We ran r²SCAN+rVV10 with HSE06 band edges on Pnma SrSnO3(010) on P4/nmm PbClF(001) and found that its valence band step from PbClF to SrSnO3 is -1.07 eV. We ran r²SCAN+rVV10 with HSE06 band edges on an orthorhombic Sr2Ta2O7 (010)/cubic GaN (110) stack and found that its valence band step from GaN to Sr2Ta2O7 is -1.30 eV and its conduction band step from GaN to Sr2Ta2O7 is 0.0503 eV. When P-1 In4Sn3O12(001) on I4/mmm Th2N2Te(101) is calculated with r²SCAN+rVV10 with HSE06 band edges, the valence band step from Th2N2Te to In4Sn3O12 is -2.96 eV and the conduction band step from Th2N2Te to In4Sn3O12 is -2.22 eV. We ran r²SCAN+rVV10 with HSE06 band edges on a cubic BaF2 (111)/cubic Cs2TeCl6 (111) stack and found that its valence band step from Cs2TeCl6 to BaF2 is -2.50 eV and its conduction band step from Cs2TeCl6 to BaF2 is 3.15 eV. We ran r²SCAN+rVV10 with HSE06 band edges on a cubic BN (100)/orthorhombic CsCuO (100) stack and found that its valence band step from CsCuO to BN is 0.33 eV and its conduction band step from CsCuO to BN is 3.93 eV. When a tetragonal MgSiAs2 (101)/emplectite BiCuS2 (001) stack is calculated with r²SCAN+rVV10 with HSE06 band edges, the valence band step from BiCuS2 to MgSiAs2 is 0.68 eV and the conduction band step from BiCuS2 to MgSiAs2 is 1.24 eV. When a tetragonal CdSnP2 (110)/cubic CuBr (110) stack is calculated with HSE (remark: not checked against measurements), the valence band step from CuBr to CdSnP2 is 0.01 eV and the conduction band step from CuBr to CdSnP2 is -0.96 eV. When a hexagonal MoS2 (0001)/cubic InP (110) stack, coincidence cell 3 is calculated with r²SCAN+rVV10 with HSE06 band edges, the valence band step from InP to MoS2 is -0.0745 eV and the conduction band step from InP to MoS2 is -0.0102 eV. We ran r²SCAN+rVV10 with HSE06 band edges on a tetragonal HgCdTe2 (001) [zincblende (100)]/cubic CdTe (100) stack (remark: not checked against measurements) and found that its valence band step from CdTe to HgCdTe2 is 0.21 eV and its conduction band step from CdTe to HgCdTe2 is -0.65 eV. When a cubic CuBr (100)/cubic ZnS (100) stack, coincidence cell 2 is calculated with HSE (remark: not checked against measurements), the valence band step from ZnS to CuBr is 1.38 eV and the conduction band step from ZnS to CuBr is 0.15 eV. When an orthorhombic Bi2GeO5 (100)/monoclinic ZrS3 (001) stack is calculated with r²SCAN+rVV10 with HSE06 band edges, the valence band step from ZrS3 to Bi2GeO5 is -1.05 eV and the conduction band step from ZrS3 to Bi2GeO5 is 0.520 eV. We ran r²SCAN+rVV10 with HSE06 band edges on a trigonal CaI2 (0001)/orthorhombic MgB4 (100) stack and found that its valence band step from MgB4 to CaI2 is -4.11 eV and its conduction band step from MgB4 to CaI2 is -0.507 eV. We ran r²SCAN+rVV10 with HSE06 band edges on Fd-3m Si(100) on P4/nmm SrTiN2(001) and found that its valence band step from SrTiN2 to Si is 1.11 eV and its conduction band step from SrTiN2 to Si is 0.310 eV. When Pca21 ZrO2(100) on P43212 SiO2(001) is calculated with r²SCAN+rVV10 with HSE06 band edges, the valence band step from SiO2 to ZrO2 is 0.41 eV and the conduction band step from SiO2 to ZrO2 is -1.68 eV. We ran r²SCAN+rVV10 with HSE06 band edges on a zinc-blende ZnTe (110)/chalcopyrite ZnSnSb2 (110) stack and found that its valence band step from ZnSnSb2 to ZnTe is -0.749 eV and its conduction band step from ZnSnSb2 to ZnTe is 0.923 eV. When an orthorhombic Sb2Se3 (100)/orthorhombic BaB2Se6 (001) stack is calculated with r²SCAN+rVV10 with HSE06 band edges, the valence band step from BaB2Se6 to Sb2Se3 is 0.576 eV and the conduction band step from BaB2Se6 to Sb2Se3 is -0.673 eV. When a cubic AlSb (110)/tetragonal CuGaTe2 (110) stack is calculated with r²SCAN+rVV10 with HSE06 band edges, the valence band step from CuGaTe2 to AlSb is 0.04 eV and the conduction band step from CuGaTe2 to AlSb is 0.40 eV. When a tetragonal Rb2HgO2 (001)/rock-salt NiO (100) stack is calculated with r²SCAN+rVV10 with HSE06 band edges, the valence band step from NiO to Rb2HgO2 is -0.50 eV and the conduction band step from NiO to Rb2HgO2 is -1.74 eV. We ran r²SCAN+rVV10 with HSE06 band edges on a monoclinic ZnWO4 (110)/rhombohedral InBO3 (10-14) stack and found that its valence band step from InBO3 to ZnWO4 is 0.71 eV and its conduction band step from InBO3 to ZnWO4 is 0.29 eV. We ran r²SCAN+rVV10 with HSE06 band edges on a tetragonal AgYTe2 (100)/cubic RbBr (100) stack, coincidence cell 2 and found that its valence band step from RbBr to AgYTe2 is 0.771 eV and its conduction band step from RbBr to AgYTe2 is -3.15 eV. When an orthorhombic Zn2SnO4 (001) [spinel (100)]/hexagonal YCuO2 (11-22) stack is calculated with r²SCAN+rVV10 with HSE06 band edges, the valence band step from YCuO2 to Zn2SnO4 is -1.09 eV and the conduction band step from YCuO2 to Zn2SnO4 is -2.20 eV. When a rhombohedral TlBiTe2 (0001)/hexagonal MoTe2 (0001) stack is calculated with r²SCAN+rVV10 with HSE06 band edges, the valence band step from MoTe2 to TlBiTe2 is 0.679 eV and the conduction band step from MoTe2 to TlBiTe2 is -0.333 eV. We ran r²SCAN+rVV10 with HSE06 band edges on a cubic Cu3NbS4 (110)/orthorhombic Ge2ON2 (110) stack and found that its valence band step from Ge2ON2 to Cu3NbS4 is 1.20 eV and its conduction band step from Ge2ON2 to Cu3NbS4 is -0.68 eV. We ran r²SCAN+rVV10 with HSE06 band edges on a cubic CaF2 (110)/monoclinic Y2MoO6 (010) stack, coincidence cell 2 and found that its valence band step from Y2MoO6 to CaF2 is -3.00 eV and its conduction band step from Y2MoO6 to CaF2 is 3.17 eV.